Sr2IrNi2 [Immm, No. 71] / BEEF-vdW / unit-cell volume (10 atoms) 215.7 Å³